First-principles data

At the r2SCAN with HSE06 band edges level, a vacancy on the Li sublattice in wurtz-kesterite Li2ZnSnSe4 (site 2a at 0.25 0.34 0.76, in the growth that favours it most) (remark: further charges may be stable) shows a formation energy (E_F = E_g/2) of 0.54 eV.

At the r2SCAN level, rhombohedral Ti2SnP (No. 160) shows a density of states at the Fermi level with spin-orbit coupling of 0.67 per eV per atom.

At the HSE06 + SOC level, the In0.75Ga0.25As0.5625P0.4375–In0.375Al0.625As0.75P0.25 heterointerface on InP(001) shows a CBM of In0.375Al0.625As0.75P0.25 relative to In0.75Ga0.25As0.5625P0.4375 of 0.710 eV, a VBM of In0.75Ga0.25As0.5625P0.4375 relative to In0.375Al0.625As0.75P0.25 of 0.147 eV, a calculated band gap E_g of In0.75Ga0.25As0.5625P0.4375 of 0.894 eV and a calculated band gap E_g of In0.375Al0.625As0.75P0.25 of 1.75 eV.

At the r2SCAN level, cubic Mn2WGa (No. 225) shows a real part ε_1 of the complex permittivity for 633 nm light of 11 and an absorptive part ε_2 of the complex permittivity for 633 nm light of 19.